Simulation summary

formula	space group	functional	net magnetic moment [μB per formula unit]
MgZnTeSe	R3m	r2SCAN+rVV10	0.00
MgCr₃S₄	C2/c	r²SCAN	0.00
sodium tetrachloroiodate	I4/mcm	r²SCAN	0.00
Hf₃TiZn₈	P3m1	r²SCAN	0.00
B2 TiCo	Pm3̄m	GGA-PBE	0.87
Y₂Pt₃Be₂	Pbam	r²SCAN	0.00
monoclinic europium(III) phosphate	-	r2SCAN+D3	6.0
MnGeF₈	C2/m	r2SCAN+U	0.00
Fe₄CoAl₂	R3̄m	LDA	6.84
Ag7MgBeAl7Te16	P2	HSEsol	0.00
Mg₃NF₃	Pm3̄m	HSE	0.00
TaMoTe₄	Pmn2₁	r2SCAN+rVV10	0.00